[r2SCAN+rVV10 with HSE06 band edges] CH10AlFN2O6P2 in Cmcm, F vacancy, in equilibrium with the phases into which the crystal would decompose (remark: further charges may be stable): E_form (EF at midgap) = 1.87 eV
[r2SCAN with HSE06 band edges] monoclinic NdEr3S6 in No. 11, V_S, Wyckoff position 2e (0.48, 0.25, 0.11), at the chemical potential limit most favorable to the defect (remark: further charges may be stable): E_form (EF at midgap) = 0.13 eV
[r2SCAN+rVV10 with HSE06 band edges] alpha-germanium(II) telluride, Zn_i, in the growth environment that most promotes this defect: E_form (EF at midgap) = 2.61 eV
[r2SCAN+rVV10 with HSE06 band edges] orthorhombic Sc2TeSe2 in No. 71, N_Te, in the growth environment that most promotes this defect: E_form (EF at midgap) = 2.35 eV
[r2SCAN+rVV10 with HSE06 band edges] Ga4SnSb2Se in I-42m, N on Sn's site, in the growth that favours it most: E_form (EF at midgap) = 2.83 eV
[r2SCAN+rVV10 with HSE06 band edges] o-silicon monophosphide, V_P, under growth conditions most conducive to the defect, on the 4a site at (0, 0.11, 0.35): E_form (EF at midgap) = 2.31 eV
[r2SCAN with HSE06 band edges] sulvanite Cu3VS4 in P-43m, F on S's site, in the growth that favours it most: E_form (EF at midgap) = 1.83 eV
[r2SCAN with HSE06 band edges] triclinic Ca4P6O19 in No. 2, V_O, 2i site, fractional coordinates 0.18, 0.97, 0.44, growth regime where this defect forms most readily (remark: further charges may be stable): E_form (EF at midgap) = 1.84 eV
[r2SCAN+rVV10 with HSE06 band edges] monoclinic barium hexachloroplatinate(IV) in No. 15, V_Ba, in equilibrium with the competing phases the host would decompose into: E_form (EF at midgap) = 2.82 eV
[r2SCAN+rVV10 with HSE06 band edges] cubic Zn3BeTe4 in No. 215, Zn_Be, in the growth environment that most promotes this defect: E_form (EF at midgap) = -0.08 eV
[r2SCAN+rVV10 with HSE06 band edges] orthorhombic HgCd2Te3 in No. 36, V_Te, under growth conditions most conducive to the defect, on the 4a site at (0, 0.17, 0.37): E_form (EF at midgap) = 1.47 eV
[r2SCAN+rVV10 with HSE06 band edges] monoclinic Ag2In2Se3S in No. 5, V_Ag, in the growth environment that most promotes this defect: E_form (EF at midgap) = 0.56 eV
[r2SCAN with HSE06 band edges] Ca3Zn3Te2O12 garnet, N_O, in the growth environment that most promotes this defect: E_form (EF at midgap) = 3.74 eV
[r2SCAN+rVV10 with HSE06 band edges] galena (lead monosulfide), Fe_i, in the growth environment that most promotes this defect (remark: further charges may be stable): E_form (EF at midgap) = 1.49 eV
[r2SCAN+rVV10 with HSE06 band edges] tetragonal MgCd2ZnTe4 in No. 82, V_Mg, in the growth environment that most promotes this defect (remark: further charges may be stable): E_form (EF at midgap) = 1.04 eV
[r2SCAN with HSE06 band edges] half-Heusler zirconium nickel stannide in No. 216, H_i, in the growth environment that most promotes this defect: E_form (EF at midgap) = 0.90 eV